| formula | space group | functional | theoretical absorption threshold measured from the band-gap energy [eV] | photon energy at which the direct absorption coefficient reaches 10 μm⁻¹ [eV] | coefficient of direct absorption for 589 nm light [per μm] | theoretical maximum power conversion efficiency of a 0.5 μm thick solar cell from direct absorption [%] |
|---|---|---|---|---|---|---|
| monoclinic CaYbI₄ | C2/m, No. 12 | r2SCAN shifted to the HSE06 gap with spin–orbit coupling | 0.01 | 2.80 | 0.00 | 10.1 |